CuAg2C3N3Se2S (Cm) | LDA | cell volume (Z = 2): 494.9 Å³
Ga₈P₃NAs₄ (R3m) | r²SCAN | unit cell volume (hexagonal axes, 48 atoms): 969.8 Å³ | volume per atom: 20.20 Å³
ordered InP₀.₂₅As₀.₅Sb₀.₂₅ (I-42m) | r2SCAN+SOC | conventional cell volume: 468.4 Å³ | number of atoms in the cell: 16
SnPt₃S₈ (C2/m) | r2SCAN+D3(BJ) | conventional cell volume: 475.7 Å³ | number of formula units Z: 2
ordered Ge₀.₇₅Sn₀.₂₅S₀.₂₅Se₀.₇₅ (Cm) | GGA-PBEsol | unit-cell volume (16 atoms): 358.2 Å³ | volume per atom: 22.39 Å³
BeAu₂GeSe₄ (Ama2) | GGA-PBEsol | volume of the conventional unit cell (32 atoms): 731.4 Å³
PbMnTeO₆ (P312) | r²SCAN | unit cell volume (9 atoms): 122.4 Å³
Sr₂Cu₂GaGe₃ (Amm2) | PET-OMAD-S (machine-learned potential) | conventional cell volume: 323.6 Å³ | number of atoms in the cell: 16 | volume per atom: 20.22 Å³
Pd₇Au₅ (C2/m) | r²SCAN | conventional cell volume (Z = 2): 384.4 Å³
Te (Cmmm) | PBE+D3 | unit-cell volume: 63.67 Å³ | number of atoms in the cell: 2 | volume per atom: 31.83 Å³
half-Heusler MgPtSb (F-43m) | r2SCAN+SOC | volume of the unit cell: 248.2 Å³ | number of atoms in the cell: 12
CsBa₂F₅ (I4/mmm) | r²SCAN | conventional cell volume: 352.8 Å³ | number of formula units Z: 2 | volume per atom: 22.05 Å³
Li6CuGa (P-6m2) | r²SCAN (remark: doubtful) | unit cell volume: 124.2 Å³ | number of formula units Z: 1
La2AlTe (P4/mmm) | LDA | unit cell volume (Z = 1): 125.0 Å³
PaO(IO₄) (Pna2₁) | GGA-PBEsol | unit cell volume (28 atoms): 376.3 Å³
NbFeSb (F-43m) | LDA | unit-cell volume (Z = 4): 200.0 Å³